Calculated properties

Co4MnS8 (C2/m), at T = 600 K by DFT (r2SCAN) => median velocity of phonons carrying heat along the best-conducting direction 2.7 km s⁻¹, median relaxation time τ of the heat carriers in the direction of maximum thermal conductivity 5.1 ps
CrSiF6 (P-1), at 300 K by r2SCAN+U => median velocity of phonons carrying heat along the best-conducting direction 2.5 km s⁻¹, median relaxation time τ of the heat carriers in the direction of maximum thermal conductivity 3.5 ps
MnZrSe3 (P21/m), at T = 600 K by r2SCAN+rVV10 => median velocity of phonons carrying heat along the best-conducting direction 1.4 km s⁻¹, median relaxation time τ of the heat carriers in the direction of maximum thermal conductivity 1.7 ps
MnOF (Imma), at T = 300 K by r2SCAN+U => median velocity of phonons carrying heat along the best-conducting direction 4.2 km s⁻¹, median relaxation time τ of the heat carriers in the direction of maximum thermal conductivity 5.7 ps
CsGdZnSe3 (Cmcm), at T = 300 K by r2SCAN+rVV10 => median phonon group velocity (heat-carrying modes, minimum-κ direction) 0.91 km s⁻¹, median lifetime of heat-carrying phonons along the direction of lowest thermal conductivity 15 ps
ordered W0.5Mo0.5SeS (P3m1), at T = 300 K by r2SCAN+rVV10 => median phonon group velocity (heat-carrying modes, minimum-κ direction) 1.4 km s⁻¹, median lifetime of heat-carrying phonons along the direction of lowest thermal conductivity 120 ps
Er3Au3Sb4 (I-43d), at 300 K by DFT (r2SCAN) => median phonon group velocity (heat-carrying modes) 1.8 km s⁻¹
AsP3 (Cm), at 300 K by r2SCAN+rVV10 => median phonon group velocity (heat-carrying modes, minimum-κ direction) 1.1 km s⁻¹, median lifetime of heat-carrying phonons along the direction of lowest thermal conductivity 31 ps
ZnAs (P-1), at T = 300 K by DFT (r2SCAN) => median phonon group velocity (heat-carrying modes, minimum-κ direction) 1.3 km s⁻¹, median lifetime of heat-carrying phonons along the direction of lowest thermal conductivity 16 ps
InGaSeS2 (Cmc21), at T = 600 K by r2SCAN+rVV10 => median phonon group velocity (heat-carrying modes, minimum-κ direction) 1.4 km s⁻¹, median lifetime of heat-carrying phonons along the direction of lowest thermal conductivity 35 ps
3R-ZrCl2, at T = 300 K by r2SCAN+rVV10 => median velocity of phonons carrying heat along the best-conducting direction 2.8 km s⁻¹, median relaxation time τ of the heat carriers in the direction of maximum thermal conductivity 18 ps
Cs2PtC2 (P-3m1), at T = 300 K by DFT (r2SCAN) => median phonon group velocity (heat-carrying modes, minimum-κ direction) 0.98 km s⁻¹, median lifetime of heat-carrying phonons along the direction of lowest thermal conductivity 6.6 ps
LaYO2Te (I4mm), at T = 300 K by DFT (r2SCAN) => median phonon group velocity (heat-carrying modes, minimum-κ direction) 2.2 km s⁻¹, median lifetime of heat-carrying phonons along the direction of lowest thermal conductivity 14 ps
Mn3PSe8 (R-3m), at T = 600 K by r2SCAN+rVV10 => median phonon group velocity (heat-carrying modes, minimum-κ direction) 1.3 km s⁻¹, median lifetime of heat-carrying phonons along the direction of lowest thermal conductivity 30 ps
Na2MnGe2Se6 (I4/mcm), at T = 300 K by r2SCAN+rVV10 => median phonon group velocity (heat-carrying modes, minimum-κ direction) 1.3 km s⁻¹, median lifetime of heat-carrying phonons along the direction of lowest thermal conductivity 8.8 ps
RbNb2PS10 (Pc), at T = 300 K by DFT (r2SCAN) => median velocity of phonons carrying heat along the best-conducting direction 1.4 km s⁻¹, median relaxation time τ of the heat carriers in the direction of maximum thermal conductivity 1.6 ps